Computed values

PET-OMat, harmonic, at constant volume, on a structure that the potential relaxed and DFT didn't predicts that Ge1 Mn1 O5 Sr1 (Cmce, #64) has a constant-volume heat capacity C_V at 298 K (MLIP, harmonic approximation) of 152.0 J/(mol K).
PET-OMat, harmonic, at constant volume, on a structure that the potential relaxed and DFT didn't predicts that CsMnIrH6 (P213) has a constant-volume heat capacity C_V at 298 K (MLIP, harmonic approximation) of 117.0 J/(mol K).